Computed values

formula  space group  case  method  remark  effective mass of electrons [mₑ]
CeHTe  P-6m2  -  DFT (r2SCAN)  -  2.10
CdWF6  C2/m  -  r²SCAN+U+rVV10  -  20.00
lithium peroxide  Cmce  -  DFT (r2SCAN)  -  1.60
MnRhGeO6  P42nm  -  r²SCAN+U  -  5.90
Ag4B9Se9  P-1  -  DFT (r2SCAN)  -  0.48
MnSc2CrO6  P21/c  -  r²SCAN+U  -  3.70
BaSrZr2O6  Imm2  +2% uniaxial strain along [100], other dimensions held  rSCAN  -  0.69
LaIn2BiTe2S2  P2/m  -  DFT (r2SCAN)  doubtful: the gap is so narrow that the bands may be inverted  0.14
Pb3Sn2CdTe6  C2/m  -  DFT (r2SCAN)  doubtful: the gap is so narrow that the bands may be inverted  0.17
AgZrF5  Immm  -  DFT (r2SCAN)  -  0.70
Y2Ag3BiS6  C2/m  -  DFT (r2SCAN)  -  0.51
WSSe  P-6m2  -0.5% biaxial strain in the (0001) plane  GFN1-xTB (tight binding)  doubtful: it relaxed to a cell whose proportions differ from the given one's by over 8%  0.59
C4H8N10S8  P-1  -  vdW-DF3-opt2  doubtful  1.88
Na3CrH6  C2/m  -  GAM  -  0.71
Ti4V(PO4)6  R-3  -  r²SCAN+U  -  15.00
Rb2AgSbS4  P21/c  -  r²SCAN+rVV10  -  0.50
CaZnAsH  R-3m  -  DFT (r2SCAN)  -  0.47
Ag2MnGeTe4  I-42m  -  r²SCAN+rVV10  -  0.18
PbBiS2F  P4/nmm  -  r²SCAN+rVV10  -  0.30
lead diselenide  Pnnm  -  r²SCAN+rVV10  -  0.62
SrYO(BO3)  Pnma  -  DFT (r2SCAN)  -  0.57
K3GdSi2O7  P63/mcm  -  DFT (r2SCAN)  -  0.64
ruthenium tetraphosphide  C2221  -  HSE12  -  0.34
Tl2US2F2  C2/m  -  r²SCAN+rVV10  -  0.68
glaserite-type K3HoV2O8  -  -  DFT (r2SCAN)  -  1.80
AgAlGeO4  I-4  -  DFT (r2SCAN)  -  0.41
Rb2NaVBr6  Fm-3m  -  r²SCAN+U+rVV10  -  5.40
InAlWO6  P-31c  -  DFT (r2SCAN)  -  1.03
CsGaBr3  P-1  -  DFT (PBEsol)  -  0.72
C11H14N4O2  P1  -  r²SCAN+rVV10  -  22.00
LiBrCl4  P-1  -  r²SCAN+rVV10  -  0.58
MgHgSiGeP4  I-4  -  GLLB-SC  doubtful  0.26